Simulation summary

| Crystal | Space group | Theory | Magnetic moment per formula unit [μB] |
|---|---|---|---|
| tetragonal FeNi₁₂Pt₃ | P4/mmm | DFT-r2SCAN | 13.61 |